Calculated properties

1. Cu2Sb2S5 in C2/m, monoclinic: r2SCAN+rVV10 plasma frequency 2.39 eV, rms Fermi velocity 2.90 ×10⁵ m/s, resistivity times mean free path 26.6 ×10⁻¹⁶ Ω m², lowest plasma frequency 1.64 eV, highest plasma frequency 3.09 eV, resistivity times mean free path along best axis 16.0 ×10⁻¹⁶ Ω m²
2. CaMg14Cu in Amm2, orthorhombic: r2SCAN meta-GGA plasma frequency 4.83 eV, rms Fermi velocity 7.11 ×10⁵ m/s, resistivity times mean free path 16.1 ×10⁻¹⁶ Ω m², lowest plasma frequency 4.01 eV, highest plasma frequency 5.34 eV, resistivity times mean free path along best axis 13.9 ×10⁻¹⁶ Ω m²
3. Cu6AgAu5 in Cmmm, orthorhombic: r2SCAN meta-GGA plasma frequency 7.72 eV, rms Fermi velocity 11.0 ×10⁵ m/s, resistivity times mean free path 9.55 ×10⁻¹⁶ Ω m², lowest plasma frequency 7.67 eV, highest plasma frequency 7.81 eV, resistivity times mean free path along best axis 9.30 ×10⁻¹⁶ Ω m²
4. CaMgPt2P2 in Pmc2_1, orthorhombic: r2SCAN meta-GGA plasma frequency 1.88 eV, rms Fermi velocity 3.92 ×10⁵ m/s, resistivity times mean free path 59.1 ×10⁻¹⁶ Ω m², lowest plasma frequency 1.40 eV, highest plasma frequency 2.55 eV, resistivity times mean free path along best axis 33.4 ×10⁻¹⁶ Ω m²
5. La3AgGa3Ge2 in P-62m, hexagonal: r2SCAN meta-GGA plasma frequency 2.75 eV, rms Fermi velocity 3.74 ×10⁵ m/s, resistivity times mean free path 26.4 ×10⁻¹⁶ Ω m², lowest plasma frequency 2.53 eV, highest plasma frequency 2.86 eV, resistivity times mean free path along best axis 25.0 ×10⁻¹⁶ Ω m²
6. La4NiAl12 in Im-3m, cubic: r2SCAN meta-GGA plasma frequency 2.92 eV, rms Fermi velocity 4.57 ×10⁵ m/s, resistivity times mean free path 29.5 ×10⁻¹⁶ Ω m²
7. RbMn3Sb5 in P6/mmm, hexagonal: r2SCAN+rVV10 plasma frequency 3.64 eV, rms Fermi velocity 5.80 ×10⁵ m/s, resistivity times mean free path 23.6 ×10⁻¹⁶ Ω m², lowest plasma frequency 0.37 eV, highest plasma frequency 4.45 eV, resistivity times mean free path along best axis 15.8 ×10⁻¹⁶ Ω m²
8. Y5SiTe5 in C2/m, monoclinic: r2SCAN+rVV10 plasma frequency 2.53 eV, rms Fermi velocity 5.80 ×10⁵ m/s, resistivity times mean free path 45.5 ×10⁻¹⁶ Ω m², lowest plasma frequency 2.22 eV, highest plasma frequency 2.96 eV, resistivity times mean free path along best axis 34.9 ×10⁻¹⁶ Ω m²